According to MACE-MPA-0 (machine-learned potential), HfZrTi2Si4 [Pm] has a unit cell volume (8 atoms) of 129.3 Å³ and a volume per atom of 16.16 Å³. At the r²SCAN level, B6 Co3 Lu2 [No. 65] shows a unit cell volume (22 atoms) of 220.2 Å³ and a volume per atom of 10.01 Å³. According to GGA-PBEsol, Ni7 Pd2 Sn3 [No. 156] has a unit cell volume (Z = 1) of 159.7 Å³. At the PET-MAD-S 1.6 (machine-learned potential) level, Al1 Zr2 [No. 140] shows a unit cell volume of 255.9 Å³ and a number of formula units Z of 4. At the r2SCAN+rVV10 level, Ba2S3 [I41md] shows a unit cell volume of 569.4 Å³, a number of atoms in the cell of 20 and a volume per atom of 28.47 Å³. According to r²SCAN, B1 F4 In1 [No. 62] has a unit cell volume of 369.6 Å³ and a number of atoms in the cell of 24. At the PET-OMat-S (machine-learned potential) level, Hf2 Pt3 Si4 [No. 164] shows a unit cell volume of 165.2 Å³, a number of formula units Z of 1 and a volume per atom of 18.35 Å³. According to r²SCAN, Ge3 S1 Te2 [No. 139] has a unit cell volume (Z = 2) of 293.3 Å³.